Calculated properties

GaIn₃PAs₃ in R3m by HSE06 => formation energy -0.34 eV/atom
CaPtGa6 in P4/mmm by HSE06 => electronic density of states near the Fermi level (within about 0.4 eV) 0.248 states/eV per atom
magnesium sulfide in R3m, at 300 K by r2SCAN => lattice heat conductivity 32 W m-1 K-1, isotopically pure κph 34 W m-1 K-1, lattice thermal conductivity of a polycrystal with 100 nm grains 17 W m-1 K-1, lattice component of thermal diffusivity 20 mm²/s, isochoric heat capacity per unit volume 1.60 MJ/(m³ K), Cv-weighted anharmonic phonon linewidth as % of frequency 0.63
K₄RbBr₅ in I4/mmm by r2SCAN+rVV10 => Rb 4p electron count per atom (filled states) 6.0, VBM-referenced center of mass of the occupied Rb 4p partial DOS -8.57 eV, K 3p electron count per atom (filled states) 6.0, VBM-referenced center of mass of the occupied K 3p partial DOS -11.47 eV, Br 4p electron count per atom (filled states) 5.8, VBM-referenced center of mass of the occupied Br 4p partial DOS -0.47 eV
Hg₂Te₂SeS₃ in Cm by rVV10 (remark: doubtful: the cell and its end members may not have kept one structure) => mixing enthalpy with respect to C2/m HgTeSe₂ and C2/m HgTeS₂ 4.233 meV per atom
AlPd in P2₁3, Cu_Pd defect, 1 in 16 by MACE-MPA-0 (machine-learned potential) => substitution energy E_sub 1.36 eV
AuAsTe, (010) film, about 8 Å thick (on the ordered crystal's own axes), with P for the outermost As by r2SCAN => work function 4.88 eV
Al₂Zn₃Se₆ in R3 by r2SCAN (remark: signs depend on the cell's orientation) => piezoelectric strain constant d11 0.9 pC/N, piezoelectric strain constant d14 1.0 pC/N, piezoelectric strain constant d15 -2.8 pC/N, piezoelectric strain constant d22 0.0 pC/N, piezoelectric strain constant d31 -1.0 pC/N, piezoelectric strain constant d33 0.6 pC/N
Sc2NiCu in P4/mmm by r2SCAN => reflectance at 450 nm 36 %, reflectance at 550 nm 37 %, reflectance at 633 nm 39 %, reflectance at 650 nm 40 %
Ho₃TbS₆ in P2₁/m by r2SCAN (remark: 4f levels left out) => energy above the ground-state hull 3 meV per atom, density 6.14 g cm⁻³
RuSnSe in P2₁/c by r2SCAN => plasma energy ħω_p 2.55 eV, RMS Fermi velocity 2.70 ×10⁵ m/s, ρ0λ product 22.8 ×10⁻¹⁶ Ω m², lowest Drude plasma frequency 2.11 eV, ωp,max 2.82 eV, best-axis ρλ 19.1 ×10⁻¹⁶ Ω m²
AuHfSc in P4mm by r2SCAN => bulk modulus B 108 GPa